First-principles data

C18H30O24Zn3 (space group C2)
functional: r2SCAN+rVV10
occupation n_3d per Zn atom: 10
centre of gravity of the occupied Zn 3d states with respect to the top of the valence band: -3.67 eV
occupation n_1s per H atom: 0.4
centre of gravity of the occupied H 1s states with respect to the top of the valence band: -6.70 eV
occupation n_2p per C atom: 2.5
centre of gravity of the occupied C 2p states with respect to the top of the valence band: -4.61 eV

AgNbWO6 (space group P-31c)
functional: DFT (r2SCAN)
occupation n_2p per O atom: 4.8
centre of gravity of the occupied O 2p states with respect to the top of the valence band: -3.90 eV

Y8CAs3Se4 (space group R-3m)
functional: DFT (r2SCAN)
occupation n_4d per Y atom: 2.0
occupation n_2p per C atom: 3.4
band center ε_2p − E_F of occupied C states: -2.27 eV
occupation n_4s per As atom: 1.5
band center ε_4s − E_F of occupied As states: -11.40 eV
occupation n_4p per As atom: 3.9

YZrB4 (space group P6/mmm)
functional: DFT (r2SCAN)
occupation n_4d per Y atom: 2.1
band center ε_4d − E_F of occupied Y states: -2.65 eV
occupation n_4d per Zr atom: 2.9
band center ε_4d − E_F of occupied Zr states: -3.04 eV
occupation n_2p per B atom: 2.5
band center ε_2p − E_F of occupied B states: -3.56 eV

In3Sn4Te8 (space group C2/m)
functional: r2SCAN+rVV10
occupation n_5s per Te atom: 1.7
band center ε_5s − E_F of occupied Te states: -11.37 eV
occupation n_5p per Te atom: 4.3
band center ε_5p − E_F of occupied Te states: -2.90 eV

PdPt7Bi2As2 (space group I4/mmm)
functional: DFT (r2SCAN)
occupation n_6p per Bi atom: 3.0
band center ε_6p − E_F of occupied Bi states: -3.55 eV
occupation n_4s per As atom: 1.7
band center ε_4s − E_F of occupied As states: -11.89 eV
occupation n_4p per As atom: 3.3
band center ε_4p − E_F of occupied As states: -4.67 eV

Cu5Au6As (space group Immm)
functional: DFT (r2SCAN)
occupation n_3d per Cu atom: 9.8
band center ε_3d − E_F of occupied Cu states: -2.47 eV
occupation n_5d per Au atom: 9.7
band center ε_5d − E_F of occupied Au states: -4.75 eV
occupation n_4s per As atom: 1.9
band center ε_4s − E_F of occupied As states: -10.93 eV

Cs3YAc2Se6 (space group C2/m)
functional: r2SCAN+rVV10
occupation n_4p per Se atom: 4.9
centre of gravity of the occupied Se 4p states with respect to the top of the valence band: -1.03 eV

Ba3Cu2Sb4 (space group C2/m)
functional: r2SCAN+rVV10
occupation n_5p per Ba atom: 6.0
band center ε_5p − E_F of occupied Ba states: -13.64 eV
occupation n_3d per Cu atom: 9.8
band center ε_3d − E_F of occupied Cu states: -2.84 eV
occupation n_5s per Sb atom: 1.8
band center ε_5s − E_F of occupied Sb states: -9.03 eV

C5H5NCl2 (space group P21/m)
functional: r2SCAN+rVV10
occupation n_2p per C atom: 2.7
centre of gravity of the occupied C 2p states with respect to the top of the valence band: -5.41 eV
occupation n_1s per H atom: 0.6
centre of gravity of the occupied H 1s states with respect to the top of the valence band: -6.34 eV
occupation n_2p per N atom: 3.5
centre of gravity of the occupied N 2p states with respect to the top of the valence band: -6.78 eV

Pt5ZnAl2 (space group Cmmm)
functional: DFT (r2SCAN)
occupation n_5d per Pt atom: 9.1
band center ε_5d − E_F of occupied Pt states: -3.70 eV
occupation n_3d per Zn atom: 10
band center ε_3d − E_F of occupied Zn states: -7.47 eV
occupation n_3p per Al atom: 2.2
band center ε_3p − E_F of occupied Al states: -5.14 eV

BaTiOF4 (space group Pbcm)
functional: DFT (r2SCAN)
occupation n_2p per F atom: 5.7
centre of gravity of the occupied F 2p states with respect to the top of the valence band: -2.45 eV

YPtZn4 (space group Cmcm)
functional: DFT (r2SCAN)
occupation n_4d per Y atom: 2.6
band center ε_4d − E_F of occupied Y states: -2.25 eV
occupation n_5d per Pt atom: 9.3
band center ε_5d − E_F of occupied Pt states: -3.53 eV
occupation n_3d per Zn atom: 10
band center ε_3d − E_F of occupied Zn states: -7.35 eV

TiV2Mo5 (space group I4/mmm)
functional: DFT (r2SCAN)
occupation n_3d per Ti atom: 2.9
band center ε_3d − E_F of occupied Ti states: -1.57 eV
occupation n_3d per V atom: 3.8
band center ε_3d − E_F of occupied V states: -1.54 eV
occupation n_4d per Mo atom: 5.3
band center ε_4d − E_F of occupied Mo states: -2.22 eV

Ti2Ni4Ga3 (space group C2/m)
functional: DFT (r2SCAN)
occupation n_3d per Ti atom: 2.9
band center ε_3d − E_F of occupied Ti states: -2.37 eV
occupation n_3d per Ni atom: 8.9
band center ε_3d − E_F of occupied Ni states: -2.30 eV
occupation n_4s per Ga atom: 1.2
band center ε_4s − E_F of occupied Ga states: -7.62 eV

Ba2Pt3AgSb4 (space group P-4m2)
functional: r2SCAN+rVV10
occupation n_5s per Sb atom: 1.7
band center ε_5s − E_F of occupied Sb states: -9.63 eV
occupation n_5p per Sb atom: 3.7
band center ε_5p − E_F of occupied Sb states: -3.41 eV

Ta2SeS3 (space group P-6m2)
functional: r2SCAN+rVV10
occupation n_5d per Ta atom: 3.8
occupation n_4p per Se atom: 4.3
band center ε_4p − E_F of occupied Se states: -3.09 eV
occupation n_3p per S atom: 4.4
band center ε_3p − E_F of occupied S states: -3.38 eV

Ca3Al2TiSi3O13F2 (space group P-1)
functional: DFT (r2SCAN)
occupation n_2p per O atom: 5.2
centre of gravity of the occupied O 2p states with respect to the top of the valence band: -2.23 eV
occupation n_2p per F atom: 5.7
centre of gravity of the occupied F 2p states with respect to the top of the valence band: -5.20 eV

dichromium pentoxide (Cr2O5) (space group P-1)
functional: r2SCAN+U+rVV10
occupation n_3d per Cr atom: 3.9
centre of gravity of the occupied Cr 3d states with respect to the top of the valence band: -4.60 eV
occupation n_2p per O atom: 4.6
centre of gravity of the occupied O 2p states with respect to the top of the valence band: -4.06 eV

BiOTeSe2 (space group P4/nmm)
functional: DFT (r2SCAN)
occupation n_5s per Te atom: 1.9
band center ε_5s − E_F of occupied Te states: -12.00 eV
occupation n_5p per Te atom: 3.2
band center ε_5p − E_F of occupied Te states: -4.15 eV
occupation n_4p per Se atom: 4.4
band center ε_4p − E_F of occupied Se states: -3.00 eV

Cu3Zn3(AsO4)4 (space group P21/c)
functional: r2SCAN+U
occupation n_4p per As atom: 1.2
centre of gravity of the occupied As 4p states with respect to the top of the valence band: -5.08 eV
occupation n_2p per O atom: 5.1
centre of gravity of the occupied O 2p states with respect to the top of the valence band: -2.99 eV

nickel metavanadate (NiV2O6) (space group C2/m)
functional: r2SCAN+U
occupation n_3d per Ni atom: 8.1
centre of gravity of the occupied Ni 3d states with respect to the top of the valence band: -2.65 eV
occupation n_3d per V atom: 2.9
centre of gravity of the occupied V 3d states with respect to the top of the valence band: -3.50 eV
occupation n_2p per O atom: 4.8
centre of gravity of the occupied O 2p states with respect to the top of the valence band: -2.67 eV

Ni4Pt4Cu (space group I4/mmm)
functional: DFT (r2SCAN)
occupation n_3d per Ni atom: 8.7
band center ε_3d − E_F of occupied Ni states: -2.19 eV
occupation n_5d per Pt atom: 9.0
band center ε_5d − E_F of occupied Pt states: -3.67 eV
occupation n_3d per Cu atom: 9.7
band center ε_3d − E_F of occupied Cu states: -2.79 eV

C11H10ClNO2S (space group P-1)
functional: r2SCAN+rVV10
occupation n_2p per N atom: 3.5
centre of gravity of the occupied N 2p states with respect to the top of the valence band: -2.72 eV
occupation n_3p per S atom: 3.9
centre of gravity of the occupied S 3p states with respect to the top of the valence band: -2.85 eV
occupation n_3p per Cl atom: 5.2
centre of gravity of the occupied Cl 3p states with respect to the top of the valence band: -2.20 eV